DFT (PBEsol) predicts that tetragonal CoRhNi4Zn2C2 [I4/mmm] has a unit cell volume (20 atoms) of 212.9 Å³ and a volume per atom of 10.64 Å³.